Computed values

## InScN2 (Pmmn, orthorhombic)
GGA-PBE results
volume of the unit cell: 98.36 Å³
number of formula units Z: 2

## CsGaRe2O6 (P4/mmm)
GGA-PBEsol results
volume of the unit cell (Z = 1): 132.1 Å³

## AlCuNi (I-4m2, tetragonal)
MACE-MPA-0 (machine-learned potential) results
volume of the unit cell: 86.07 Å³
number of atoms in the cell: 6

## AgI (Fm-3m)
r2SCAN meta-GGA results
volume of the unit cell: 230.1 Å³
number of formula units Z: 4